DFT results

crystal & symmetry & system & functional & longest distance from Mn to its first shell of neighbours [Å] & strain normal to the (001) plane [%] \\
\hline
MnFe4Pt3 & Pm & +1% biaxial strain in the (001) plane & DFT-PBEsol & 2.734 & -0.635 \\